Computed values

Sc4O4S3 in Amm2 by DFT (r2SCAN) -> number of 3d electrons per scandium atom in filled states 1.3, occupied Sc 3d band center relative to the valence band maximum -4.10 eV, number of 2p electrons per oxygen atom in filled states 4.9, occupied O 2p band center relative to the valence band maximum -4.10 eV, number of 3p electrons per sulfur atom in filled states 4.5, occupied S 3p band center relative to the valence band maximum -3.02 eV
Ga1 Sb1 Se5 Sr2 in Cmc2₁ by r2SCAN+rVV10 -> number of 4p electrons per selenium atom in filled states 4.8, occupied Se 4p band center relative to the valence band maximum -2.46 eV
Cs3Sr2F7 in I4/mmm by DFT (r2SCAN) -> number of 5p electrons per cesium atom in filled states 5.9, occupied Cs 5p band center relative to the valence band maximum -5.05 eV, number of 2p electrons per fluorine atom in filled states 5.8, occupied F 2p band center relative to the valence band maximum -0.66 eV
Ni1 O2 Rb3 in P4₂/mnm by r2SCAN+rVV10 -> number of 4p electrons per rubidium atom in filled states 5.9, occupied Rb 4p band center relative to the valence band maximum -12.53 eV, number of 3d electrons per nickel atom in filled states 8.5, occupied Ni 3d band center relative to the valence band maximum -1.96 eV, number of 2p electrons per oxygen atom in filled states 5.2, occupied O 2p band center relative to the valence band maximum -3.44 eV
Cu1 K1 O2 Pd1 in Imma by DFT (r2SCAN) -> number of 3p electrons per potassium atom in filled states 6.0, occupied K 3p band center relative to the valence band maximum -13.85 eV, number of 3d electrons per copper atom in filled states 9.5, occupied Cu 3d band center relative to the valence band maximum -1.90 eV, number of 4d electrons per palladium atom in filled states 8.6, occupied Pd 4d band center relative to the valence band maximum -2.52 eV
Ag2 Al2 Ba1 in I4/mmm by DFT (r2SCAN) -> number of 5p electrons per barium atom in filled states 6.0, occupied Ba 5p band center relative to the Fermi level -13.53 eV, number of 4d electrons per silver atom in filled states 9.8, occupied Ag 4d band center relative to the Fermi level -5.34 eV, number of 3p electrons per aluminum atom in filled states 2.5, occupied Al 3p band center relative to the Fermi level -2.58 eV
Ge1 Nb1 Ru1 in Ima2 by DFT (r2SCAN) -> number of 4d electrons per niobium atom in filled states 4.2, occupied Nb 4d band center relative to the Fermi level -3.01 eV, number of 4d electrons per ruthenium atom in filled states 7.3, occupied Ru 4d band center relative to the Fermi level -2.99 eV, number of 4s electrons per germanium atom in filled states 1.2, occupied Ge 4s band center relative to the Fermi level -10.13 eV
C₃₀H₁₈N₄O₆ in P1 by r2SCAN+rVV10 -> number of 2p electrons per nitrogen atom in filled states 2.7, occupied N 2p band center relative to the valence band maximum -5.55 eV